Computed values

Task: estimate the r2SCAN+rVV10 with HSE06 band edges result for a Te-site vacancy in Cu2MgSiTe3S in Cm, No. 8 (Wyckoff site 2a, (x, y, z) = (0.63, 0, 0.2), atomic chemical potentials minimizing the defect formation energy) (remark: further charges may be stable).
Answer: energy of defect formation with the Fermi level at the gap centre 2.44 eV

Q: What does r2SCAN+rVV10 with HSE06 band edges give for an Al atom occupying a Sn lattice site in wurtzite-stannite Ag2HgSnSe4 (growth conditions most conducive to defect formation) (remark: further charges may be stable)?
A: The energy of defect formation with the Fermi level at the gap centre is 0.42 eV.

Q: What does r2SCAN with HSE06 band edges give for a Cr atom occupying a Mg lattice site in BaMg5As4 in P-3m1, No. 164 (defect at 2d (1/3, 2/3, 0.21), optimal synthesis conditions for its formation)?
A: The energy of defect formation with the Fermi level at the gap centre is 0.86 eV.

Task: estimate the r2SCAN+rVV10 with HSE06 band edges result for an Al atom occupying a Zn lattice site in Mg4ZnSe5 in R3m, No. 160 (growth conditions most conducive to defect formation) (remark: further charges may be stable).
Answer: energy of defect formation with the Fermi level at the gap centre -0.40 eV

Q: What does r2SCAN with HSE06 band edges give for an Ag-site vacancy in Ag2ScInO4 in P-3m1, No. 164 (at the chemical potentials of the host's decomposition phases)?
A: The energy of defect formation with the Fermi level at the gap centre is 1.37 eV.

Q: What does r2SCAN with HSE06 band edges give for Ba vacancy in Ruddlesden-Popper Ba2ZrO4 in I4/mmm (in the growth that favours it most) (remark: further charges may be stable)?
A: The energy of defect formation with the Fermi level at the gap centre is 1.02 eV.

Task: estimate the r2SCAN with HSE06 band edges result for an As interstitial in HoAsO4 in I4_1/amd, No. 141 (growth conditions most conducive to defect formation).
Answer: energy of defect formation with the Fermi level at the gap centre 4.05 eV

Q: What does r2SCAN with HSE06 band edges give for a Cl-on-S antisite in AgBiSCl2 in Cmcm, No. 63 (growth conditions most conducive to defect formation) (remark: further charges may be stable)?
A: The energy of defect formation with the Fermi level at the gap centre is 0.22 eV.

Task: estimate the r2SCAN with HSE06 band edges result for Zr on La's site in LaYZn2As2O2 in P4mm (in the growth that favours it most).
Answer: energy of defect formation with the Fermi level at the gap centre 0.68 eV

Task: estimate the r2SCAN+rVV10 with HSE06 band edges result for interstitial S in Rb2AgNbS4 in Fddd (in the growth that favours it most) (remark: further charges may be stable).
Answer: energy of defect formation with the Fermi level at the gap centre 0.78 eV

Task: estimate the r2SCAN+rVV10 with HSE06 band edges result for a Cd interstitial in HgCd3Se4 in Pmn2_1, No. 31 (growth conditions most conducive to defect formation) (remark: further charges may be stable).
Answer: energy of defect formation with the Fermi level at the gap centre 1.07 eV

Q: What does r2SCAN with HSE06 band edges give for Sb on Te's site in Be5Te3Se2 in I-4m2 (site 2c at 0 0.5 0.25, in the growth that favours it most) (remark: further charges may be stable)?
A: The energy of defect formation with the Fermi level at the gap centre is 0.59 eV.

Q: What does r2SCAN with HSE06 band edges give for a Ca atom occupying a Sn lattice site in cassiterite (SnO2) (growth conditions most conducive to defect formation)?
A: The energy of defect formation with the Fermi level at the gap centre is 4.30 eV.

Task: estimate the r2SCAN with HSE06 band edges result for a B-site vacancy in Sr2Sc2(B2O5)(BO3)2 in P-1, No. 2 (most favourable growth environment for this defect, position 2i, (x, y, z) = (0.15, 0.84, 0.9)).
Answer: energy of defect formation with the Fermi level at the gap centre 1.71 eV

Q: What does r2SCAN with HSE06 band edges give for a La atom occupying a Sr lattice site in SrCa3Ge2 in Pmc2_1, No. 26 (growth conditions most conducive to defect formation)?
A: The energy of defect formation with the Fermi level at the gap centre is -0.09 eV.

Task: estimate the r2SCAN+rVV10 with HSE06 band edges result for a N atom occupying a Se lattice site in As2Se3 in P-1, No. 2 (most favourable growth environment for this defect, position 2i, (x, y, z) = (0.32, 0.78, 0.89)) (remark: further charges may be stable).
Answer: energy of defect formation with the Fermi level at the gap centre 2.43 eV

Q: What does r2SCAN with HSE06 band edges give for a Eu atom occupying a Zn lattice site in ZnAl2S4 in Fd-3m, No. 227 (growth conditions most conducive to defect formation)?
A: The energy of defect formation with the Fermi level at the gap centre is 2.43 eV.

Task: estimate the r2SCAN with HSE06 band edges result for interstitial H in K4(H2P2O7)2·H2O in C2/c (in the growth that favours it most).
Answer: energy of defect formation with the Fermi level at the gap centre 1.24 eV

Q: What does r2SCAN with HSE06 band edges give for Mg on Al's site in Al4CO4 in Cmc21 (site 4a at 0 0.06 0, in the growth that favours it most) (remark: further charges may be stable)?
A: The energy of defect formation with the Fermi level at the gap centre is 2.60 eV.

Q: What does r2SCAN with HSE06 band edges give for an Er atom occupying a Sr lattice site in BaSr2O3 in Immm, No. 71 (growth conditions most conducive to defect formation)?
A: The energy of defect formation with the Fermi level at the gap centre is -1.03 eV.

Task: estimate the r2SCAN with HSE06 band edges result for a Sn interstitial in orthorhombic CaSnO3 (growth conditions most conducive to defect formation) (remark: further charges may be stable).
Answer: energy of defect formation with the Fermi level at the gap centre 3.71 eV

Q: What does r2SCAN+rVV10 with HSE06 band edges give for the H interstitial in LaSbS2Br2 in P2_1/c, No. 14 (growth conditions most conducive to defect formation)?
A: The energy of defect formation with the Fermi level at the gap centre is 1.27 eV.

Task: estimate the r2SCAN with HSE06 band edges result for an Al atom occupying a Zn lattice site in BaZnGaF7 in P2_1/c, No. 14 (growth conditions most conducive to defect formation).
Answer: energy of defect formation with the Fermi level at the gap centre -1.16 eV

Task: estimate the r2SCAN with HSE06 band edges result for Mg on Cu's site in CuBS2 in I-42d (in the growth that favours it most).
Answer: energy of defect formation with the Fermi level at the gap centre 1.74 eV

Q: What does r2SCAN with HSE06 band edges give for an Al-site vacancy in Al4TiO8 in C2/m, No. 12 (most favourable growth environment for this defect, position 4i, (x, y, z) = (0.46, 0, 0.29))?
A: The energy of defect formation with the Fermi level at the gap centre is 3.60 eV.

Q: What does r2SCAN with HSE06 band edges give for a Si atom occupying a B lattice site in La3BO3N2 in Pnma, No. 62 (growth conditions most conducive to defect formation)?
A: The energy of defect formation with the Fermi level at the gap centre is 0.91 eV.

Task: estimate the r2SCAN with HSE06 band edges result for a Fe atom occupying a Ca lattice site in cubic antiperovskite Ca3GeO (growth conditions most conducive to defect formation).
Answer: energy of defect formation with the Fermi level at the gap centre 2.42 eV

Q: What does r2SCAN+rVV10 with HSE06 band edges give for a P-site vacancy in Zn2Sn2As3P in C2, No. 5 (growth conditions most conducive to defect formation) (remark: further charges may be stable)?
A: The energy of defect formation with the Fermi level at the gap centre is 1.38 eV.

Task: estimate the r2SCAN+rVV10 with HSE06 band edges result for N on Se's site in PtTeSe4 in C2/m (site 4i at 0.13 0 0.35, in the growth that favours it most).
Answer: energy of defect formation with the Fermi level at the gap centre 3.17 eV

Q: What does r2SCAN+rVV10 with HSE06 band edges give for a N atom occupying a S lattice site in HfS3 in Cmcm, No. 63 (8g site at (0.2, 0.91, 0.25), under growth conditions most favorable to the defect)?
A: The energy of defect formation with the Fermi level at the gap centre is 2.64 eV.

Q: What does r2SCAN with HSE06 band edges give for a Zn-on-Ag antisite in kesterite Ag2ZnSnS4 (Wyckoff site 2a, (x, y, z) = (0, 0, 0), atomic chemical potentials minimizing the defect formation energy)?
A: The energy of defect formation with the Fermi level at the gap centre is 0.35 eV.

Q: What does r2SCAN with HSE06 band edges give for a Zn-site vacancy in La2ZnPdO6 in P2_1/c, No. 14 (at the chemical potentials of the host's decomposition phases)?
A: The energy of defect formation with the Fermi level at the gap centre is 2.00 eV.